Calculated properties

ZrNbN2 (R-3m) | r2SCAN | energy of formation -1.54 eV/atom
Tb5DyN6 (#12) | r2SCAN | energy of formation -1.95 eV/atom